formula  space group  method  energy of the nonpolar reference structure relative to the polar phase [meV atom⁻¹]
wurtzite indium(III) phosphide  -  r²SCAN+rVV10  265
RhTaO4  I41md  r²SCAN  585